Calculated properties

Compound  Space group  Functional  Remark  Result
Bi2In4NP  P3m1  DFT (r2SCAN)  doubtful: this method may have relaxed the cell to another structure than the given one  unit cell volume (Z = 1) 227.0 Å³
BeCd3S3Se  R3m  PET-OMAD-S (machine-learned potential)  -  unit-cell volume (hexagonal axes) 536.8 Å³; number of formula units Z 3; volume per atom 22.37 Å³
CoTi  Pm-3m  DFT-PBEsol  -  unit cell volume 25.24 Å³; number of formula units Z 1
CaNiMoO4(O2)  P-1  r2SCAN+U  -  unit cell volume 215.5 Å³; number of formula units Z 2
Sr8S2TeSe5  Immm  MACE-MPA-0+D3(BJ) (machine-learned potential)  -  unit cell volume 960.5 Å³; number of formula units Z 2; volume per atom 30.02 Å³
In2PAs  R-3m  PET-OMat-S+D3(BJ) (machine-learned potential)  -  unit cell volume (hexagonal axes) 656.7 Å³; number of formula units Z 6
Na3SbSe4  I-42m  DFT (r2SCAN)  -  unit cell volume (16 atoms) 525.2 Å³
Ag4Si  Cmmm  HSE03  -  unit-cell volume 182.1 Å³; number of atoms in the cell 10
AgGaSc  Cmcm  optPBE-vdW  -  unit cell volume (Z = 4) 226.2 Å³
B6MgSc2  R-3m  DFT (r2SCAN)  -  unit cell volume (hexagonal axes, Z = 3) 267.6 Å³
Ba2LaRuO6  C2/m  DFT (r2SCAN)  -  unit-cell volume (Z = 2) 313.6 Å³
Al4CoRh2  P4/mmm  hybrid DFT (HSE06)  -  unit cell volume (Z = 1) 97.62 Å³
GdScSi  I4/mmm  DFT-PBEsol  -  unit cell volume (12 atoms) 268.3 Å³
AlInO5Sn  P2_1/c  r2SCAN+rVV10  -  volume of the unit cell (Z = 4) 395.2 Å³
TaNi2Si2  I4/mmm  MACE-MPA-0 (machine-learned potential)  -  unit cell volume 127.4 Å³; number of formula units Z 2; volume per atom 12.74 Å³
HfNbSbZr  I4/mmm  SevenNet-l3i5 (machine-learned potential)  -  volume of the unit cell (16 atoms) 343.3 Å³; volume per atom 21.46 Å³